Bi7MnGa16S32 (I4) by HSE06 => calculated band gap 1.42 eV
Cs3PaU2O9 (P-3m1) by HSE06 => calculated band gap 3.82 eV
Ag3ZnIn (P-1) by r2SCAN => calculated band gap 0.00 eV
Bi2YS4Cl (C2/m), at 0.5 GPa by r2SCAN => calculated band gap 2.05 eV